Computed values

PBEsol on HSE06 bands + spin-orbit coupling gives SnSi5 (I-4m2) (-1.5% uniaxial strain along [001]) an average hole mobility perpendicular to the stress at 300 K of 2938 cm2/V·s.